{"formula": "hexacelsian (Al₂BaSi₂O₈)", "sg": "P3̄", "xc": "HSE06+BSE", "binding energy of the first direct exciton [eV]": 1.044, "lowest bright exciton energy [eV]": 5.834, "BSE refractive index at 589 nm": 1.665, "measured": "Al2BaSi2O8 (celsian, C2/c): refractive index = 1.59 (at 589 nm, single listed value)"}
{"formula": "GeF₄", "sg": "I4̄3m", "case": "P = 6 GPa", "xc": "HSE06+BSE", "binding energy of the first direct exciton [eV]": 2.230, "lowest bright exciton energy [eV]": 6.122, "BSE refractive index at 589 nm": 1.508}
{"formula": "beta-AlLiO₂", "xc": "HSE06+BSE", "binding energy of the first direct exciton [eV]": 1.194, "BSE refractive index at 589 nm": 1.725, "measured": "refractive index = 1.604 (orthorhombic, at 589 nm, least principal value)"}
{"formula": "AlLaLi₂O₄", "sg": "I4̄2m", "xc": "G0W0+BSE", "remark": "doubtful", "binding energy of the first direct exciton [eV]": 0.948, "lowest bright exciton energy [eV]": 6.229, "BSE refractive index at 589 nm": 1.940}
{"formula": "CaSiF₆", "sg": "R3̄", "xc": "HSE06+BSE", "binding energy of the first direct exciton [eV]": 2.204, "optical reflectivity at a wavelength of 589 nm [%]": 2.921, "n(589 nm)": 1.412, "n(193 nm)": 1.577, "Im(ñ) at 193 nm": 0.000}
{"formula": "CaO", "sg": "Pm3̄m", "case": "P = 6 GPa", "xc": "HSE06+BSE", "binding energy of the first direct exciton [eV]": 0.366, "lowest bright exciton energy [eV]": 4.428, "BSE refractive index at 589 nm": 2.158, "measured": "CaO (Fm-3m) at ambient pressure: refractive index = 1.838 (free lime in clinker)"}
{"formula": "SnCl₃Br", "sg": "Pmn2₁", "xc": "HSE06+BSE", "binding energy of the first direct exciton [eV]": 2.319, "lowest bright exciton energy [eV]": 2.967}
{"formula": "RaS₂", "sg": "C2/c", "xc": "HSE06+BSE", "binding energy of the first direct exciton [eV]": 0.710}
{"formula": "GaAl₆ScN₈", "sg": "P3m1", "case": "uniaxial strain ∥ [0001]: +3.6%", "xc": "HSE06+BSE", "binding energy of the first direct exciton [eV]": 0.612, "lowest bright exciton energy [eV]": 3.576, "optical reflectivity at a wavelength of 589 nm [%]": 15.09, "n(589 nm)": 2.271}
{"formula": "WCs₄O₅", "sg": "I4", "xc": "HSE06+BSE", "binding energy of the first direct exciton [eV]": 1.174, "lowest bright exciton energy [eV]": 3.420, "BSE refractive index at 589 nm": 1.889}
{"formula": "Sr₂CN₂BrI", "sg": "Cm", "xc": "G0W0+BSE", "binding energy of the first direct exciton [eV]": 1.381, "lowest bright exciton energy [eV]": 5.591, "BSE refractive index at 589 nm": 1.870}
{"formula": "Li3NbS3Te", "sg": "R3m", "xc": "HSE06+BSE", "binding energy of the first direct exciton [eV]": 1.816, "lowest bright exciton energy [eV]": 2.008}